Within r2SCAN, Ti6CoSe2 [P-62m] is found to have a unit-cell volume of 138.7 Å³ and a number of atoms in the cell of 9.

Within GFN1-xTB (tight binding), AgCuCl2 [R3m] is found to have a unit-cell volume (hexagonal axes, 12 atoms) of 284.5 Å³ and a volume per atom of 23.71 Å³.

CsZn2AsTe [I4mm, No. 107] was studied in r2SCAN, where its unit-cell volume equals 287.2 Å³, its number of formula units Z equals 2 and its volume per atom equals 28.72 Å³.

TiRuAs [P-62m, No. 189] was studied in MS-PBEl, where its unit-cell volume (Z = 3) equals 133.9 Å³.

Within r2SCAN, CdZnGe [Cmcm, No. 63] (remark: doubtful: it relaxed to a cell whose proportions differ from the given one's by over 8%) is found to have a unit-cell volume of 251.6 Å³, a number of atoms in the cell of 12 and a volume per atom of 20.97 Å³.

CrAg6Ge6 [P-3m1, No. 164] was studied in PBE, where its unit-cell volume equals 239.7 Å³ and its number of atoms in the cell equals 13.

Within r2SCAN, chalcopyrite AgInSe2 [I-42d] is found to have a unit-cell volume of 449.4 Å³ and a number of formula units Z of 4.

Within r2SCAN, ZrPd5 [Cmmm, No. 65] is found to have a unit-cell volume (Z = 2) of 188.3 Å³ and a volume per atom of 15.70 Å³.

Within r2SCAN+U, calcite-type VBO3 [R-3c] is found to have a unit-cell volume (hexagonal axes) of 270.0 Å³, a number of atoms in the cell of 30 and a volume per atom of 9.000 Å³.

YMg11Pd [C2/m, No. 12] was studied in r2SCAN, where its unit-cell volume equals 576.4 Å³ and its number of atoms in the cell equals 26.

Within PBEsol, BaSeCl [C2/m, No. 12] is found to have a unit-cell volume (Z = 4) of 354.3 Å³.

NbV2O3 [P4/mmm, No. 123] was studied in r2SCAN, where its unit-cell volume equals 66.06 Å³, its number of formula units Z equals 1 and its volume per atom equals 11.01 Å³.

InN was studied in r2SCAN, where its unit-cell volume (4 atoms) equals 62.38 Å³ and its volume per atom equals 15.60 Å³.

Within HSE06, α-KNO3 [Pnma, No. 62] is found to have a unit-cell volume (Z = 4) of 329.6 Å³.

Within r2SCAN, Hf3Mo3Ir2 [R32, No. 155] is found to have a unit-cell volume (hexagonal axes) of 409.4 Å³ and a number of formula units Z of 3.

CuAgAl2Te4 [I-4, No. 82] was studied in r2SCAN, where its unit-cell volume equals 463.7 Å³ and its number of formula units Z equals 2.